| Crystal | Symmetry | Method | Remark | Result |
|---|---|---|---|---|
| cubic Ru2GaAl | Fm-3m | r2SCAN+rVV10 | - | magnetic moment per formula unit 0.00 μB |
| orthorhombic HoIrGe | Pnma | DFT (r2SCAN) | 4f moments left out | net magnetic moment 0.00 μB/formula unit |